Calculated properties

compound	space group	functional	result
LuFBr2	Immm	HSE06+D3(BJ)	unit cell volume (8 atoms) 213.4 Å³
L10 NiFe	P4/mmm	MACE-MPA-0 (machine-learned potential)	unit cell volume 22.77 Å³; number of atoms in the cell 2
fcc Co	-	LDA	unit cell volume (4 atoms) 40.00 Å³
Bi2HgAgAs2	Pm	GGA-PBEsol	unit-cell volume (6 atoms) 146.9 Å³; volume per atom 24.48 Å³
CrMo3	Immm	HISS	unit cell volume 115.0 Å³; number of formula units Z 2
SiO2	C222_1	SevenNet-l3i5 (machine-learned potential)	cell volume (24 atoms) 379.3 Å³; volume per atom 15.80 Å³
PbPd4Li3	I4/mmm	r²SCAN	conventional cell volume (16 atoms) 242.9 Å³; volume per atom 15.18 Å³
ZrMo2O8	C2/c	PET-MAD-S 1.6 (machine-learned potential)	cell volume (44 atoms) 572.7 Å³
Rb2Fe(SO4)F2	P-1	r2SCAN+U	conventional cell volume 365.0 Å³; number of atoms in the cell 20
SnTiBa2O6	P4/mmm	SevenNet-l3i5 (machine-learned potential)	volume of the unit cell (10 atoms) 138.9 Å³; volume per atom 13.89 Å³
ordered InSb0.875As0.125	Fmm2	PBEsol+D3	volume of the conventional unit cell (64 atoms) 2152 Å³
PdTi3	Cmcm	PET-OMAD-S (machine-learned potential)	cell volume V (16 atoms) 252.9 Å³; volume per atom 15.80 Å³
CaZn2PSb	Pmmm	GGA-PBEsol	unit cell volume (Z = 1) 110.8 Å³
C14 Mn2Ta	-	PBE+D3	cell volume (12 atoms) 154.6 Å³; volume per atom 12.88 Å³
marcasite-type OsAs2	-	MS2	unit cell volume (6 atoms) 99.60 Å³; volume per atom 16.60 Å³
Rh3HfB	Pm-3m	MACE-MPA-0 (machine-learned potential)	cell volume V (Z = 1) 69.48 Å³; volume per atom 13.90 Å³
C4H16Cl4FeN2	P2_1/c	rVV10	unit cell volume 1200 Å³; number of formula units Z 4
ZnSbCl7	P-1	r2SCAN+rVV10	cell volume V 473.8 Å³; number of atoms in the cell 18
SnPb3SeSTe2	Cm	r²SCAN	volume of the conventional unit cell 498.4 Å³; number of formula units Z 2
Be4Si3CN8	C2	r²SCAN	cell volume V (Z = 2) 249.8 Å³; volume per atom 7.807 Å³
Al8MgY3	R3m	r²SCAN	volume of the unit cell (hexagonal axes, 36 atoms) 712.1 Å³
HfK2HF5	Amm2	PET-OMat-S (machine-learned potential)	unit cell volume 250.7 Å³; number of atoms in the cell 18
Mo4Ta3Ti	Cmm2	GGA-PBEsol	cell volume (16 atoms) 259.3 Å³; volume per atom 16.21 Å³
BiSnInNi6Sb	Pmm2	GGA-PBEsol	volume of the unit cell (10 atoms) 155.0 Å³